First-principles data

1. C22H24CuN4O4 [P-1]: r²SCAN+rVV10 electron DOS mass m_de 12 m₀, N_c at 300 K 1e+21 cm⁻³, ΔE to next CB (same spin) 1.39 eV, energy separation to the opposite-spin conduction band minimum 1.41 eV, effective mass of a hole (m*_h) 40 m₀, density of states effective mass of holes 9.4 m₀
2. Cu-Tl compound CuTl5 [P4/mmm]: PBEsol near-Fermi-level density of states (DOS, window half-width ≈ 0.2 eV) 0.489 states/eV per atom
3. inverse Heusler Ti2FeAl: r2SCAN ΔH_f -0.21 eV atom⁻¹
4. chalcopyrite CuGaS2 [I-42d], hole carriers: r²SCAN + SOC maximum PF/τ at 300 K 15 ×10¹⁰ W/(m K² s), maximum PF/τ at 600 K 43 ×10¹⁰ W/(m K² s), maximum PF/τ at 900 K 64 ×10¹⁰ W/(m K² s)
5. Co-Ni compound Co3Ni [Pm-3m]: PBEsol+DMFT at 600 K with a fixed double counting spectral weight on magnetic ions normalised to the total at the poorer edge of the DMFT energy gap, assigned 0 if there is no gap or a broad band sets it 0.00 %
6. Sr3Ca2Al5Sn [P-6m2]: r2SCAN lightness (L*) 79, CIELAB a* 1, yellowness (b*) 2, colour coordinate C* (CIELAB) 2
7. (NH4)2MgF4 [P21/c]: r²SCAN+rVV10 elastic tensor component C44 28.6 GPa, elastic tensor component C55 27.8 GPa, elastic tensor component C66 13.8 GPa, elastic tensor component C15 17.4 GPa, elastic tensor component C25 4.4 GPa, elastic tensor component C35 -1.3 GPa
8. body-centered cubic Na: r2SCAN (remark: metallic, and in good metals electrons carry most of the heat) electronic part of the thermal conductivity at 300 K derived from the electrical resistivity via the W–F law 240 W/(m K), K/G 2.64, P-wave velocity V_P 3.38 km s⁻¹, shear-wave speed c_s 1.69 km s⁻¹, mean sound velocity v_m 1.90 km s⁻¹, Debye temperature θ_D 169 K, minimal lattice thermal conductivity (k_min) 0.33 W/(m K) [expt.: longitudinal speed of sound = 3310 m/s, or 3.31 km/s (bcc), transverse speed of sound = 1620 m/s, or 1.62 km/s, Debye temperature = 157 K (single crystal, crystalline state)]
9. La-Rh-Al compound LaRh2Al3 [P6/mmm]: r2SCAN La local moment 0.07 μB, Rh local moment 0.11 μB
10. Cr2SiMoC4 [P3m1]: r2SCAN lowest zone-center optical phonon frequency (negative if imaginary) 80.77 cm-1
11. Mn-Ni compound MnNi7 [Fm-3m], ε_biax = -2.25% in the (001) plane, all other strains zero: LDA near-Fermi-level density of states (DOS, window half-width ≈ 0.2 eV) 1.478 states/eV per atom, spin polarization near the Fermi level -38.57 %, maximum local spin moment 2.869 μB
12. RbBS2 [R-3c], (10-11) surface, 11.2 Å film: HSE06 surface ionization energy 5.66 eV
13. Ba2CuMoO6 (barium copper molybdenum oxide) [C2/m]: r2SCAN electron effective mass m* 14.00 m₀
14. Sr4SbPO [I4mm]: r²SCAN and r²SCAN+rVV10 highest linear electro-optical (Pockels) coefficient 1.70 pm/V, (n³r)_max 30.3 pm/V, max. EO figure of merit n³r/ε_r (ε_r parallel to the field) 2.18 pm/V
15. Y4C2TeSe [P-6m2]: r2SCAN ε″ (interband, 3 eV) 4.8, ε″ (interband, 5 eV) 8.6
16. KB5O6(OH)4·2H2O [Aea2]: r²SCAN+rVV10 shifted to the HSE06 gap long-wavelength refractive index 1.46, optical dielectric constant 2.15, refractive index at 589 nm 1.47, birefringence Δn at long wavelengths 0.049, birefringence (λ = 589 nm) 0.050, Abbe value 87 [expt.: refractive index = 1.436 (santite, at 589 nm, single value given for orthorhombic crystal)]
17. Na4CaSi2Te6 [C2]: r²SCAN+rVV10 shifted to the HSE06 gap calculated absorption onset relative to the band gap 0.31 eV, E_onset (direct absorption, α = 10/μm) 3.29 eV, α_dir(589 nm) 0.00 per μm, theoretical maximum power conversion efficiency of a 0.5 μm thick solar cell from direct absorption 4.6 %
18. Ca14Si19 [R-3c], Ca and Si on each other's sites, charge: 0: r2SCAN energy required to interchange two atoms on nearby lattice sites 2.37 eV
19. Sc8PdCu2 [C2/m]: r2SCAN principal component of the electric field gradient at the palladium site 2.37 ×10²¹ V/m², asymmetry parameter of the electric field gradient at Pd 0.85, Pd NQCC (absolute value) 37.8 MHz, highest-frequency Pd NQR line 10.2 MHz, principal component of the electric field gradient at the copper site -4.08 ×10²¹ V/m², asymmetry parameter of the electric field gradient at Cu 0.49
20. AlVO3 (aluminum vanadium oxide) [P21/m]: r²SCAN+U u_rms(Al) along a at 298 K 0.068 Å, r.m.s. amplitude of vibration of aluminum parallel to the b axis at 298 K 0.057 Å, 298 K rms displacement ⟨u_c²⟩^(1/2) of aluminum atoms 0.062 Å, u_rms(V) along a at 298 K 0.056 Å, r.m.s. amplitude of vibration of vanadium parallel to the b axis at 298 K 0.057 Å, 298 K rms displacement ⟨u_c²⟩^(1/2) of vanadium atoms 0.063 Å
21. Zr2B3 [Cmcm]: r2SCAN B_0 208 GPa
22. Na2FeO3 (sodium iron oxide) [P-1]: r²SCAN+U shifted to the HSE06 gap long-wavelength refractive index 2.24, optical dielectric constant 5.00, refractive index at 589 nm 2.49, birefringence Δn at long wavelengths 0.583, birefringence (λ = 589 nm) 0.836, E_onset (direct absorption, α = 1/μm) 2.44 eV
23. CaPd2P2 [I4/mmm], dilute Te solute: r2SCAN (remark: it replaces P; with a chemical potential of -0.46 eV for the replaced atom) enthalpy of dissolution of the solute from its elemental form 0.55 eV
24. MgHfSb (magnesium hafnium antimonide) [P4/nmm]: r2SCAN shear elastic modulus 45.2 GPa, Young modulus 114 GPa, Poisson ratio 0.26, D_calc 7.91 g/cc, incompressibility K 78.6 GPa, universal anisotropic index 0.35